Computed values

Compound	Symmetry	Case	Method	Remark	Result
Y3Pt4In2	C2/m	-	r2SCAN	-	bulk elastic modulus 108 GPa
ordered Sr0.5Ca0.5NiP	P-3m1	-	r2SCAN	-	shear modulus μ 48.1 GPa; E-modulus 122 GPa; Poisson's ratio 0.27; density 4.53 g/cm^3; inverse volume compressibility 87.2 GPa; universal elastic anisotropy index 0.18
SnAt2	-	sheet, two layers, turned 180°, At over At	r2SCAN	-	valence band maximum below the vacuum level 5.39 eV
LiRuPdSi	F-43m	99Ru Mössbauer spectrum	r2SCAN	-	isomer shift at Ru nuclei with respect to a metallic Ru absorber -0.52 mm/s; electric quadrupole interaction parameter eQV_zz for ruthenium 0.00 mm/s
ordered CaIn0.75Ga0.25	P4/mmm	-	r2SCAN	-	average Bader volume per Ca atom 15.4 Å3; average Bader volume per In atom 40.3 Å3; average Bader volume per Ga atom 35.9 Å3
BiIn2SbTe4	P2/m	-	r²SCAN+rVV10	-	electron occupation of the 6s subshell per bismuth atom 2.0; barycentre of the filled part of the Bi 6s band referenced to the Fermi energy -11.51 eV; electron occupation of the 6p subshell per bismuth atom 2.7; barycentre of the filled part of the Bi 6p band referenced to the Fermi energy -4.00 eV; electron occupation of the 5s subshell per indium atom 1.7; barycentre of the filled part of the In 5s band referenced to the Fermi energy -4.38 eV
Pb4Sn2SeTe5	P3m1	-	r2SCAN	doubtful	effective mass of electrons 0.17 m_e
Mg2PtZn6	P-3m1	-	r2SCAN	-	average Mg Bader charge 1.59 e; average Pt Bader charge -2.14 e; average Zn Bader charge -0.17 e